DFT results

crystal & space group & system & method & remark & result \\
\hline
PdY2BaO5 & P4/mbm & - & r²SCAN & - & compressive thermal stress along a per unit temperature rise in a fixed cell at 300 K 5.4 MPa/K; thermal pressure coefficient along the b axis at 300 K 5.4 MPa/K; temperature derivative of thermal pressure in the c direction at 300 K 4.3 MPa/K \\
SrMnSeO6 & P312 & at 600 K & r2SCAN+U & - & lattice thermal conductivity along the a axis 6.8 W/(m·K); κL,b 6.8 W/(m·K); phonon thermal conductivity parallel to c 3.1 W/(m·K) \\
OsCa2N4 & P21 & - & r²SCAN & - & first-neighbor distance r(Os–N) 1.76 angstrom; first-neighbor distance r(Ca–N) 2.38 angstrom \\
CdAlRhS4 & P4122 & - & HSE & - & computed energy gap 2.6 eV \\
LiNbO3-type ZnSnO3 & R3c & Sn vacancy & r2SCAN with HSE06 band edges & - & transition level ε(0/+1) measured from the VBM 1.63 eV; transition level ε(0/+1) measured down from the CBM 1.51 eV; transition level ε(−4/−3) measured from the VBM 2.45 eV; transition level ε(−4/−3) measured down from the CBM 0.69 eV \\
SrTeSe2 & Pm & N on Se's site, site 2c at -0.01 0.25 0.65, in the growth that favours it most & r2SCAN+rVV10 with HSE06 band edges & - & defect formation energy with EF halfway between the VBM and CBM 3.42 eV \\
indium monoselenide (InSe) & I4/mcm & - & GGA-PBEsol & - & highest zone-center phonon frequency of the computed cell 229.1 cm-1 \\
η-AuSn4 & Ccce & -1.5% uniaxial strain along [100] & r²SCAN & - & distance from Au to its farthest first-shell neighbor 2.903 angstrom; mean transverse normal strain 0.491 % \\
InZrSc14 & Amm2 & - & r²SCAN & - & first-neighbor distance r(Sc–In) 3.01 angstrom; shortest Sc–Sc distance 3.09 angstrom; first-neighbor distance r(Sc–Zr) 3.15 angstrom \\
ZnPbBaO2Br2 & Cm & - & GGA-PBEsol & - & transverse acoustic velocity vT in polycrystalline form 1.710 km/s; Debye temperature ΘD from the average sound velocity 201.0 K \\
boron arsenide (BAs) & P63mc & (11-24) face & r²SCAN & may be polar & surface formation energy 1.6 J/m2 \\
Ga3In5 & Fmmm & - & r2SCAN+D3(BJ) & doubtful: the cell and its end members may not have kept one structure & ΔH_mix from the I4/mmm end members In and Ga 42.94 meV atom⁻¹ \\
MgScBa & Imma & - & PET-MAD-S 1.6 (machine-learned potential) & - & Hill-averaged shear modulus GH 11.58 GPa; Young's modulus (Voigt–Reuss–Hill average) 29.53 GPa; Poisson's ratio (Voigt–Reuss–Hill average) 0.275; longitudinal sound velocity vl (polycrystalline) 3.355 km/s; transverse acoustic velocity vT in polycrystalline form 1.869 km/s; Debye temperature ΘD from the average sound velocity 190.3 K \\
Pnnm CrB4(100) on I41/amd Mo2N(101) & - & - & r2SCAN+rVV10 & - & W_sep 5.94 J/m2; shortest distance across the interface 2.12 angstrom; junction contact potential 1.85 eV \\
CuSc3O & Cmcm & - & r²SCAN & - & λ 0.51; Σλ_ν/λ for the three lowest phonon branches (ν = 1–3) 23 %; Tc 1.6 K; Tc (anisotropic) 1.9 K; McMillan Tc 1.9 K; Tc^AD 1.9 K \\
GaPd6La2 & P-3m1 & - & r²SCAN & - & electronic density of states at the Fermi level N(EF) 0.26 per eV per atom \\
HfFe6Ga6 & Immm & - & r²SCAN & - & plasma frequency 2.93 eV; root-mean-square Fermi velocity 3.59 ×10⁵ m/s; resistivity–mean free path product (ρλ) 22.8 ×10⁻¹⁶ Ω m²; plasma frequency along the direction where it is lowest 2.65 eV; largest intraband plasma frequency 3.29 eV; figure of merit ρλ along the optimal transport axis 21.1 ×10⁻¹⁶ Ω m² \\
VZr2N2 & C2/m & - & r²SCAN & - & reflectance (λ = 450 nm) 51 %; reflectance (λ = 550 nm) 51 %; reflectance (λ = 633 nm) 50 %; reflectance (λ = 650 nm) 50 % \\
Ag3Bi3SnSe8 & R-3m & - & r2SCAN+rVV10 & - & mean atoms-in-molecules (AIM) basin volume for Ag 19.3 Å^3; mean atoms-in-molecules (AIM) basin volume for Bi 23.9 Å^3; mean atoms-in-molecules (AIM) basin volume for Sn 17.2 Å^3; mean atoms-in-molecules (AIM) basin volume for Se 29.3 Å^3 \\
Co5SiB2 & I4/mcm & (211) surface & r²SCAN & - & surface formation energy 2.5 J/m2 \\
Al3IrHf3Ge2 & P-62m & - & r²SCAN & - & total magnetic moment per atom 0.1 μB per atom \\
Al2SiS & I-42d & (110) face, 7.8 Å thick layer & WC & - & valence band maximum below the vacuum level 5.0 eV \\
AgGeF5 & C2/c & electrons as charge carriers & r2SCAN with spin–orbit coupling & - & maximum power factor per unit relaxation time (PF/τ) at 300 K 3.1 ×10¹⁰ W/(m K² s); maximum power factor per unit relaxation time (PF/τ) at 600 K 8.7 ×10¹⁰ W/(m K² s); maximum power factor per unit relaxation time (PF/τ) at 900 K 16 ×10¹⁰ W/(m K² s) \\
BaCo2F6 & P-31m & +2.4% uniaxial strain along [11-20], other dimensions held & MACE-MPA-0 (machine-learned potential) & - & minimum optical phonon frequency ω_min at the Γ point (imaginary modes negative) 80.80 cm-1 \\